Calculated properties

Ba3(PSe4)(PO4) (P-1) / HSE / computed band gap 2.34 eV